Calculated properties

| Compound | Space group | Method | Remark | Result |
|---|---|---|---|---|
| LaRhScSi$_2$ | I$\bar{4}$m2 | MACE-MPA-0 (machine-learned potential) | - | cell volume (10 atoms) 196.1 Å³ |
| CdCl$_8$Li$_6$ | Fm$\bar{3}$m | r²SCAN+rVV10 | - | cell volume 1090 Å³; number of formula units Z 4; volume per atom 18.16 Å³ |
| AlB$_2$GaN$_4$ | Amm2 | optB86b-vdW | - | cell volume 132.9 Å³; number of formula units Z 2 |
| AlCuIrNi | F$\bar{4}$3m | SOGGA11 | - | cell volume 209.1 Å³; number of atoms in the cell 16 |
| Magnéli phase O$_9$V$_5$ | P$\bar{1}$ | optB86b-vdW | - | cell volume (Z = 2) 278.9 Å³ |
| Hf$_4$S$_7$Se$_3$Sn | P3m1 | r²SCAN+D3(BJ) | - | cell volume 348.8 Å³; number of formula units Z 1 |
| In4AlAs5 | R3m | DFT-PBEsol | - | cell volume (hexagonal axes) 813.5 Å³; number of formula units Z 3; volume per atom 27.12 Å³ |
| H$_6$LuRh | R$\bar{3}$m | DFT (r2SCAN) | - | cell volume (hexagonal axes) 188.4 Å³; number of formula units Z 3; volume per atom 7.851 Å³ |
| C$_8$H$_8$N$_4$O$_2$ | P2$_1$/c | r²SCAN+D3(BJ) | - | cell volume (Z = 2) 382.6 Å³ |
| CaNi$_4$Sb$_2$ | P4$_2$/mnm | DFT-PBEsol | - | cell volume 222.6 Å³; number of formula units Z 2; volume per atom 15.90 Å³ |
| HfO2 | P42/nmc | SevenNet-l3i5+D3(BJ) (machine-learned potential) | - | cell volume 66.15 Å³; number of formula units Z 2 |
| AsSb | R3m | PW91 | - | cell volume (hexagonal axes, Z = 3) 159.9 Å³ |
| Ag$_3$Cu$_4$Ni | P2/m | DFT-PBEsol | - | cell volume (Z = 1) 106.0 Å³ |
| AsLi$_3$O$_4$ | P$\bar{4}$3n | DFT (LDA) | - | cell volume 159.2 Å³; number of atoms in the cell 16 |
| Ba$_8$FeGa$_3$Se$_4$ | Cm | SevenNet-l3i5 (machine-learned potential) | - | cell volume 1261 Å³; number of formula units Z 2 |
| Ba$_3$Np$_2$O$_9$Zn | P$\bar{3}$m1 | DFT (r2SCAN) | - | cell volume (15 atoms) 232.2 Å³ |
| BaSeO4 | F-43m | SevenNet-0 (machine-learned potential) | - | cell volume 454.7 Å³; number of atoms in the cell 24; volume per atom 18.95 Å³ |
| SnVZr | I4/mmm | DFT-PBEsol | - | cell volume 228.7 Å³; number of atoms in the cell 12; volume per atom 19.06 Å³ |
| HfMg$_4$Zr | Immm | MACE-MPA-0 (machine-learned potential) | - | cell volume 260.5 Å³; number of formula units Z 2 |
| Pb3S2I2 | C2/m | rev-vdW-DF2 | - | cell volume 483.1 Å³; number of formula units Z 2 |
| Au$_3$GaLa$_4$ | Pmm2 | DFT (r2SCAN) | - | cell volume (8 atoms) 223.1 Å³ |
| 3R-MoSe2 | R3m | GFN1-xTB (tight binding) | doubtful: it relaxed to a cell whose proportions differ from the given one's by over 8% | cell volume (hexagonal axes) 181.5 Å³; number of formula units Z 3 |
| NbO$_8$TiZr$_2$ | I$\bar{4}$ | DFT-PBEsol | - | cell volume (Z = 2) 259.0 Å³; volume per atom 10.79 Å³ |
| Nb$_2$O$_9$V$_4$ | P$\bar{3}$c1 | DFT (r2SCAN) | - | cell volume (30 atoms) 324.6 Å³ |